Calculated properties

CdMgSSe (P63mc) / r2SCAN / volume of the unit cell (8 atoms): 205.8 Å³ / volume per atom: 25.73 Å³
Rb2CdThSe4 (P2/m) / r2SCAN+rVV10 / volume of the unit cell: 247.3 Å³ / number of atoms in the cell: 8 / volume per atom: 30.91 Å³
dolomite-type C2MgO6Sr / r2SCAN / volume of the unit cell (hexagonal axes, 30 atoms): 343.8 Å³ / volume per atom: 11.46 Å³
double perovskite Ba2MnWO6 (Fm-3m) / HSE06 / volume of the unit cell: 551.6 Å³ / number of formula units Z: 4
AsLiMg (F-43m) / r2SCAN+rVV10 / volume of the unit cell: 232.4 Å³ / number of atoms in the cell: 12 / volume per atom: 19.37 Å³
AuCuInPt (F222) / GAM / volume of the unit cell: 272.8 Å³ / number of atoms in the cell: 16 / volume per atom: 17.05 Å³
TaCoAl (P-62m) / r2SCAN / volume of the unit cell (9 atoms): 126.2 Å³ / volume per atom: 14.02 Å³
manganese bismuthide (MnBi) (P63/mmc) / PET-OMat-S (machine-learned potential) / volume of the unit cell: 92.63 Å³ / number of formula units Z: 2
LiO8Ti4Tl (F-43m) / PBE / volume of the unit cell (56 atoms): 692.3 Å³
Zr2TaRu6In3 (Cmmm) / HSE06 / volume of the unit cell: 393.9 Å³ / number of atoms in the cell: 24 / volume per atom: 16.41 Å³
yttrium orthotantalate (YTaO4) (P-4m2) / AM05 / volume of the unit cell (6 atoms): 67.80 Å³ / volume per atom: 11.30 Å³
La2N3Nb (C2/c) / r2SCAN / volume of the unit cell (Z = 8): 796.8 Å³
W2CuRuIr2Rh2 (C222) / PBEsol / volume of the unit cell (16 atoms): 221.7 Å³ / volume per atom: 13.85 Å³
SnV2 (I4/mmm) / vdW-DF-C09 / volume of the unit cell (6 atoms): 93.88 Å³
BiP2Se6Tl (P21/c) / r2SCAN+rVV10 / volume of the unit cell (Z = 4): 1069 Å³
Ga2S5Zn2 (P-3m1) / PBE+D3(BJ) / volume of the unit cell (9 atoms): 156.5 Å³
Br9CsRb2Sn3 (P-3m1) / PBE / volume of the unit cell: 609.5 Å³ / number of formula units Z: 1
NbPtTa2 (Fm-3m) / r2SCAN / volume of the unit cell (16 atoms): 272.3 Å³
CuMoN4Zr2 (Cmc21) / r2SCAN / volume of the unit cell (Z = 8): 712.3 Å³
Br2IK (R-3m) / SCAN / volume of the unit cell (hexagonal axes, 12 atoms): 433.6 Å³ / volume per atom: 36.13 Å³
AgAuCa2 (P4/mmm) / HSE06 / volume of the unit cell: 100.8 Å³ / number of atoms in the cell: 4
InO3Sc (P63/mmc) / LDA / volume of the unit cell (10 atoms): 123.1 Å³
B4MoTi2 (Imm2) / r2SCAN / volume of the unit cell (Z = 2): 133.1 Å³ / volume per atom: 9.510 Å³
BeHg3SeTe3 (Pmm2) / r2SCAN+SOC / volume of the unit cell (8 atoms): 241.0 Å³
Ni2O4Rb3 (Cmcm) / r2SCAN / volume of the unit cell (36 atoms): 630.7 Å³ / volume per atom: 17.52 Å³
CrS8W3 (P-6m2) / r2SCAN+rVV10 / volume of the unit cell (12 atoms): 215.0 Å³ / volume per atom: 17.92 Å³
NbPSnW (Imm2) / r2SCAN+D3(BJ)-ATM / volume of the unit cell (Z = 2): 140.8 Å³
Ta2WCN2 (Pm) / PET-MAD-S 1.6 (machine-learned potential) / volume of the unit cell: 68.24 Å³ / number of atoms in the cell: 6
AlLaLu2O6 (Pmn21) / r2SCAN / volume of the unit cell (20 atoms): 264.5 Å³
VSnPtSe6 (P3m1) / rev-vdW-DF2 / volume of the unit cell (Z = 1): 202.8 Å³
O6ThZr2 (P-31m) / r2SCAN / volume of the unit cell: 128.7 Å³ / number of formula units Z: 1 / volume per atom: 14.30 Å³
Sc2AlInSi4O14 (C2) / PBEsol / volume of the unit cell: 490.4 Å³ / number of atoms in the cell: 44 / volume per atom: 11.15 Å³